{"formula": "CaPb2S3", "sg": "Immm", "xc": "r2SCAN+rVV10", "b-axis electron effective mass [m₀]": 0.20, "electron effective mass along c [m₀]": 0.37, "electron effective mass along a [m₀]": 0.66}
{"formula": "CsRb4CuP2", "sg": "P63/mmc", "xc": "r2SCAN+rVV10", "me* (∥ ab) [m₀]": 0.37, "electron effective mass along c [m₀]": 0.23}
{"formula": "CuNiV4O12", "sg": "C2", "xc": "r2SCAN+U", "b-axis electron effective mass [m₀]": 5.2, "effective electron mass at 17° to the a direction [m₀]": 12, "electron effective mass me* at 17° from the (001) normal [m₀]": 14}
{"formula": "LaCu3Te3", "sg": "R-3", "xc": "r2SCAN+rVV10", "me* (∥ ab) [m₀]": 0.62, "electron effective mass along c [m₀]": 0.57}
{"formula": "C38H36", "sg": "P-1", "xc": "r2SCAN+rVV10", "electron effective mass along a [m₀]": 2.9, "electron effective mass at 4° from the normal to the ac plane [m₀]": 22}
{"formula": "SrBOF3", "sg": "P21/c", "xc": "DFT-r2SCAN", "b-axis electron effective mass [m₀]": 0.52, "CB effective mass me* at 7° from the a* direction [m₀]": 0.56, "electron mass 7° off the c-axis [m₀]": 0.63}
{"formula": "MnO2 (manganese dioxide)", "sg": "P63mc", "xc": "r2SCAN+U+rVV10", "me* (∥ ab) [m₀]": 0.82, "electron effective mass along c [m₀]": 1.4}
{"formula": "C11H10N2O6", "sg": "P-1", "xc": "r2SCAN+rVV10", "me* at 7° from [1−10] [m₀]": 30}
{"formula": "C14H8Br2", "sg": "P21", "xc": "r2SCAN+rVV10", "b-axis electron effective mass [m₀]": 2.7, "electron effective mass along a [m₀]": 7.9}
{"formula": "Li3CaReN3", "sg": "R-3", "xc": "DFT-r2SCAN", "me* (∥ ab) [m₀]": 0.96, "electron effective mass along c [m₀]": 1.1}
{"formula": "K2CdGeSe4", "sg": "I-4", "xc": "r2SCAN+rVV10", "me* (∥ ab) [m₀]": 0.31, "electron effective mass along c [m₀]": 0.36}
{"formula": "C16H10HgN4S4", "sg": "C2", "xc": "r2SCAN+rVV10", "electron effective mass along c [m₀]": 0.24, "b-axis electron effective mass [m₀]": 9.5}
{"formula": "Tl2VF6", "sg": "C2/m", "xc": "r2SCAN+U", "b-axis electron effective mass [m₀]": 6.7, "CB effective mass me* at 17° from the a* direction [m₀]": 12, "electron mass 17° off the c-axis [m₀]": 25}
{"formula": "CsNaZn2P2", "sg": "P-3m1", "xc": "DFT-r2SCAN", "me* (∥ ab) [m₀]": 0.39, "electron effective mass along c [m₀]": 0.90}
{"formula": "FrMnInF6", "sg": "Imma", "xc": "r2SCAN+U", "b-axis electron effective mass [m₀]": 0.53, "electron effective mass along a [m₀]": 0.54, "electron effective mass along c [m₀]": 0.57}
{"formula": "Co2Nb2O7", "sg": "C2/m", "xc": "r2SCAN+U", "CB effective mass me* at 13° from the a* direction [m₀]": 1.3, "electron mass 13° off the c-axis [m₀]": 1.9}
{"formula": "C7H11MnN5O7", "sg": "P-1", "xc": "r2SCAN+rVV10", "me* at 10° from [1−10] [m₀]": 24}
{"formula": "KCaGeCl5", "sg": "C2/c", "xc": "r2SCAN+rVV10", "electron mass 13° off the c-axis [m₀]": 0.94, "CB effective mass me* at 13° from the a* direction [m₀]": 3.8, "b-axis electron effective mass [m₀]": 4.1}
{"formula": "Ba3SnO4", "sg": "Pmn21", "xc": "DFT-r2SCAN", "electron effective mass along a [m₀]": 0.98, "electron effective mass along c [m₀]": 1.2, "b-axis electron effective mass [m₀]": 1.4}
{"formula": "C10H14ClMnN5O5", "sg": "P-1", "xc": "r2SCAN+rVV10", "me* at 4° from b [m₀]": 1.9, "effective electron mass at 10° to the a direction [m₀]": 24}
{"formula": "K(IF5)2(HF2)", "sg": "I4/mcm", "xc": "DFT-r2SCAN", "me* (∥ ab) [m₀]": 2.0, "electron effective mass along c [m₀]": 1.8}
{"formula": "FrRb5Zn2O5", "sg": "Cm", "xc": "DFT-r2SCAN", "effective electron mass m*e (∥ [101]) [m₀]": 0.34, "b-axis electron effective mass [m₀]": 0.37, "me* at 2° from [10−1] [m₀]": 0.43}
{"formula": "SbTeAt", "sg": "C2/m", "xc": "r2SCAN+rVV10", "b-axis electron effective mass [m₀]": 0.15, "electron effective mass me* at 9° from the (001) normal [m₀]": 0.18, "effective electron mass at 9° to the a direction [m₀]": 1.0}
{"formula": "MgV4O10", "sg": "Pmm2", "xc": "r2SCAN+U", "electron effective mass along a [m₀]": 1.6, "electron effective mass along c [m₀]": 34}